Simulation summary

At the r2SCAN+rVV10 level, a-Ge₂₂Sb₄₃Te₃₅ (remark: a learned potential made the glass; this method failed its lab check; its conductivities tend to be low) shows an AF thermal conductivity at 100 K of 0.151 W/m·K, an AF thermal conductivity at 150 K of 0.157 W/m·K, an AF thermal conductivity at 200 K of 0.160 W/m·K, an AF thermal conductivity at 250 K of 0.161 W/m·K, an AF thermal conductivity at 400 K of 0.162 W/m·K and an AF thermal conductivity at 500 K of 0.162 W/m·K.

At the r2SCAN+rVV10 level, a-Ge₄₉Sb₁₈Se₃₃ (remark: a learned potential made the glass; this method failed its lab check; its conductivities tend to be low) shows an AF thermal conductivity at 100 K of 0.182 W/m·K, an AF thermal conductivity at 150 K of 0.194 W/m·K, an AF thermal conductivity at 200 K of 0.199 W/m·K, an AF thermal conductivity at 250 K of 0.202 W/m·K, an AF thermal conductivity at 400 K of 0.205 W/m·K and an AF thermal conductivity at 500 K of 0.206 W/m·K.

At the r2SCAN+rVV10 level, a-(HfO₂)₀.₆₂₃(Y₂O₃)₀.₁₆₉(Al₂O₃)₀.₁₃(ZrO₂)₀.₀₇₈ (remark: a learned potential made the glass; this method failed its lab check; its conductivities tend to be low) shows an AF thermal conductivity at 100 K of 0.411 W/m·K, an AF thermal conductivity at 150 K of 0.581 W/m·K, an AF thermal conductivity at 200 K of 0.709 W/m·K, an AF thermal conductivity at 250 K of 0.802 W/m·K, an AF thermal conductivity at 400 K of 0.952 W/m·K and an AF thermal conductivity at 500 K of 0.999 W/m·K.

According to r2SCAN+rVV10, a-As₂₃Se₇₇ (remark: a learned potential made the glass; this method failed its lab check; its conductivities tend to be low) has an AF thermal conductivity at 100 K of 0.126 W/m·K, an AF thermal conductivity at 150 K of 0.133 W/m·K, an AF thermal conductivity at 200 K of 0.136 W/m·K, an AF thermal conductivity at 250 K of 0.137 W/m·K, an AF thermal conductivity at 400 K of 0.139 W/m·K and an AF thermal conductivity at 500 K of 0.140 W/m·K.

According to r2SCAN+rVV10, a-(HfO₂)₀.₇₆₁(Ta₂O₅)₀.₀₈₇(SiO₂)₀.₁₅₂ (remark: a learned potential made the glass; this method failed its lab check; its conductivities tend to be low) has an AF thermal conductivity at 100 K of 0.365 W/m·K, an AF thermal conductivity at 150 K of 0.506 W/m·K, an AF thermal conductivity at 200 K of 0.614 W/m·K, an AF thermal conductivity at 250 K of 0.695 W/m·K, an AF thermal conductivity at 400 K of 0.829 W/m·K and an AF thermal conductivity at 500 K of 0.872 W/m·K.

At the r2SCAN+rVV10 level, a-Ga₂₄Ge₃₄Se₄₂ (remark: a learned potential made the glass; this method failed its lab check; its conductivities tend to be low) shows an AF thermal conductivity at 600 K of 0.263 W/m·K.

According to r2SCAN+rVV10, a-(La₂O₃)₀.₆₉₈(Al₂O₃)₀.₁₈₉(ZrO₂)₀.₁₁₃ (remark: a learned potential made the glass; this method failed its lab check; its conductivities tend to be low) has an AF thermal conductivity at 100 K of 0.424 W/m·K, an AF thermal conductivity at 150 K of 0.560 W/m·K, an AF thermal conductivity at 200 K of 0.648 W/m·K, an AF thermal conductivity at 250 K of 0.704 W/m·K, an AF thermal conductivity at 400 K of 0.786 W/m·K and an AF thermal conductivity at 500 K of 0.810 W/m·K.

At the r2SCAN+rVV10 level, a-Ge₂₄Si₃₆Te₄₀ (remark: a learned potential made the glass; this method failed its lab check; its conductivities tend to be low) shows an AF thermal conductivity at 100 K of 0.142 W/m·K, an AF thermal conductivity at 150 K of 0.153 W/m·K, an AF thermal conductivity at 200 K of 0.159 W/m·K, an AF thermal conductivity at 250 K of 0.161 W/m·K, an AF thermal conductivity at 400 K of 0.165 W/m·K and an AF thermal conductivity at 500 K of 0.166 W/m·K.

At the r2SCAN+rVV10 level, a-(ZnO)₀.₅₆(GeO₂)₀.₃₁₁(MgO)₀.₀₉₃(Ga₂O₃)₀.₀₃₆ (remark: a learned potential made the glass; this method failed its lab check; its conductivities tend to be low) shows an AF thermal conductivity at 600 K of 0.851 W/m·K.

At the r2SCAN+rVV10 level, a-(Ta₂O₅)₀.₃₅₁(TiO₂)₀.₆₄₉ (remark: a learned potential made the glass; this method failed its lab check; its conductivities tend to be low) shows an AF thermal conductivity at 600 K of 0.966 W/m·K.

According to r2SCAN+rVV10, a-Si₇₇N₁₁H₁₂ (at.%, 2.346 g/cc) (remark: a learned potential made the glass; this method failed its lab check; its conductivities tend to be low) has an AF thermal conductivity at 600 K of 0.755 W/m·K.

According to r2SCAN+rVV10, amorphous Ge5Te52S43 (remark: a learned potential made the glass; this method failed its lab check; its conductivities tend to be low) has an AF thermal conductivity at 100 K of 0.126 W/m·K, an AF thermal conductivity at 150 K of 0.132 W/m·K, an AF thermal conductivity at 200 K of 0.134 W/m·K, an AF thermal conductivity at 250 K of 0.135 W/m·K, an AF thermal conductivity at 400 K of 0.137 W/m·K and an AF thermal conductivity at 500 K of 0.137 W/m·K.

According to r2SCAN+rVV10, amorphous As28Sb10Te38Se24 (remark: a learned potential made the glass; this method failed its lab check; its conductivities tend to be low) has an AF thermal conductivity at 600 K of 0.141 W/m·K.

At the r2SCAN+rVV10 level, a-(ZnO)₀.₇₅(SnO₂)₀.₁₆(GeO₂)₀.₀₉ (remark: a learned potential made the glass; this method failed its lab check; its conductivities tend to be low) shows an AF thermal conductivity at 600 K of 0.856 W/m·K.

According to r2SCAN+rVV10, amorphous Al68Hf32 oxide (remark: a learned potential made the glass; this method failed its lab check; its conductivities tend to be low) has an AF thermal conductivity at 600 K of 1.26 W/m·K.

According to r2SCAN+rVV10, a-(SiO₂)₀.₇₇(SrO)₀.₁₄(MgO)₀.₀₉ (remark: a learned potential made the glass; this method failed its lab check; its conductivities tend to be low) has an AF thermal conductivity at 600 K of 0.985 W/m·K.

At the r2SCAN+rVV10 level, a-Ge₃₅Sb₂₆Se₃₉ (remark: a learned potential made the glass; this method failed its lab check; its conductivities tend to be low) shows an AF thermal conductivity at 600 K of 0.183 W/m·K.

At the r2SCAN+rVV10 level, amorphous Al61Hf18Si14Zr7 oxide (remark: a learned potential made the glass; this method failed its lab check; its conductivities tend to be low) shows an AF thermal conductivity at 100 K of 0.415 W/m·K, an AF thermal conductivity at 150 K of 0.641 W/m·K, an AF thermal conductivity at 200 K of 0.820 W/m·K, an AF thermal conductivity at 250 K of 0.954 W/m·K, an AF thermal conductivity at 400 K of 1.18 W/m·K and an AF thermal conductivity at 500 K of 1.26 W/m·K.

At the r2SCAN+rVV10 level, a-As₄₉Te₄₀Se₁₁ (remark: a learned potential made the glass; this method failed its lab check; its conductivities tend to be low) shows an AF thermal conductivity at 600 K of 0.137 W/m·K.

At the r2SCAN+rVV10 level, a-Ge₂₆Te₃₉Se₃₅ (remark: a learned potential made the glass; this method failed its lab check; its conductivities tend to be low) shows an AF thermal conductivity at 600 K of 0.130 W/m·K.

At the r2SCAN+rVV10 level, amorphous Y53Lu27Hf20 oxide (remark: a learned potential made the glass; this method failed its lab check; its conductivities tend to be low) shows an AF thermal conductivity at 600 K of 0.902 W/m·K.

At the r2SCAN+rVV10 level, a-Si₇₀N₃₀ (2.607 g/cc) (remark: a learned potential made the glass; this method failed its lab check; its conductivities tend to be low) shows an AF thermal conductivity at 100 K of 0.439 W/m·K, an AF thermal conductivity at 150 K of 0.626 W/m·K, an AF thermal conductivity at 200 K of 0.745 W/m·K, an AF thermal conductivity at 250 K of 0.821 W/m·K, an AF thermal conductivity at 400 K of 0.931 W/m·K and an AF thermal conductivity at 500 K of 0.963 W/m·K.

At the r2SCAN+rVV10 level, a-Sb₃₉Se₆₁ (remark: a learned potential made the glass; this method failed its lab check; its conductivities tend to be low) shows an AF thermal conductivity at 100 K of 0.159 W/m·K, an AF thermal conductivity at 150 K of 0.170 W/m·K, an AF thermal conductivity at 200 K of 0.175 W/m·K, an AF thermal conductivity at 250 K of 0.178 W/m·K, an AF thermal conductivity at 400 K of 0.180 W/m·K and an AF thermal conductivity at 500 K of 0.181 W/m·K.

At the r2SCAN+rVV10 level, a-(SnO₂)₀.₅₉₂(In₂O₃)₀.₂₁₈(Ga₂O₃)₀.₁₉ (remark: a learned potential made the glass; this method failed its lab check; its conductivities tend to be low) shows an AF thermal conductivity at 100 K of 0.443 W/m·K, an AF thermal conductivity at 150 K of 0.591 W/m·K, an AF thermal conductivity at 200 K of 0.693 W/m·K, an AF thermal conductivity at 250 K of 0.764 W/m·K, an AF thermal conductivity at 400 K of 0.876 W/m·K and an AF thermal conductivity at 500 K of 0.910 W/m·K.

At the r2SCAN+rVV10 level, amorphous Ge37In20Se43 (remark: a learned potential made the glass; this method failed its lab check; its conductivities tend to be low) shows an AF thermal conductivity at 100 K of 0.198 W/m·K, an AF thermal conductivity at 150 K of 0.213 W/m·K, an AF thermal conductivity at 200 K of 0.220 W/m·K, an AF thermal conductivity at 250 K of 0.223 W/m·K, an AF thermal conductivity at 400 K of 0.226 W/m·K and an AF thermal conductivity at 500 K of 0.227 W/m·K.

According to r2SCAN+rVV10, amorphous Ti53Ta36Al11 oxide (remark: a learned potential made the glass; this method failed its lab check; its conductivities tend to be low) has an AF thermal conductivity at 100 K of 0.396 W/m·K, an AF thermal conductivity at 150 K of 0.563 W/m·K, an AF thermal conductivity at 200 K of 0.688 W/m·K, an AF thermal conductivity at 250 K of 0.780 W/m·K, an AF thermal conductivity at 400 K of 0.939 W/m·K and an AF thermal conductivity at 500 K of 0.992 W/m·K.

According to r2SCAN+rVV10, a-Hf₀.₅₂Si₀.₃₂La₀.₁₆O₁.₃₉₆N₀.₃₄₉ (remark: a learned potential made the glass; this method failed its lab check; its conductivities tend to be low) has an AF thermal conductivity at 600 K of 0.786 W/m·K.

According to r2SCAN+rVV10, a-Si₀.₇₉Mg₀.₂₁O₁.₃₉₂N₀.₂₆₅ (remark: a learned potential made the glass; this method failed its lab check; its conductivities tend to be low) has an AF thermal conductivity at 600 K of 1.21 W/m·K.

At the r2SCAN+rVV10 level, a-As₅Sb₂₅Te₄₅S₂₅ (remark: a learned potential made the glass; this method failed its lab check; its conductivities tend to be low) shows an AF thermal conductivity at 600 K of 0.154 W/m·K.

According to r2SCAN+rVV10, a-(SiO₂)₀.₆₆(ZnO)₀.₃₄ (remark: a learned potential made the glass; this method failed its lab check; its conductivities tend to be low) has an AF thermal conductivity at 100 K of 0.396 W/m·K, an AF thermal conductivity at 150 K of 0.525 W/m·K, an AF thermal conductivity at 200 K of 0.613 W/m·K, an AF thermal conductivity at 250 K of 0.676 W/m·K, an AF thermal conductivity at 400 K of 0.791 W/m·K and an AF thermal conductivity at 500 K of 0.833 W/m·K.

At the r2SCAN+rVV10 level, a-Si₃₀N₃₈H₃₂ (at.%, 2.522 g/cc) (remark: a learned potential made the glass; this method failed its lab check; its conductivities tend to be low) shows an AF thermal conductivity at 100 K of 0.401 W/m·K, an AF thermal conductivity at 150 K of 0.618 W/m·K, an AF thermal conductivity at 200 K of 0.782 W/m·K, an AF thermal conductivity at 250 K of 0.907 W/m·K, an AF thermal conductivity at 400 K of 1.14 W/m·K and an AF thermal conductivity at 500 K of 1.22 W/m·K.

According to r2SCAN+rVV10, a-(SiO₂)₀.₃₈₂(SnO₂)₀.₃₄₄(Ga₂O₃)₀.₁₄₆(In₂O₃)₀.₁₂₇ (remark: a learned potential made the glass; this method failed its lab check; its conductivities tend to be low) has an AF thermal conductivity at 600 K of 0.771 W/m·K.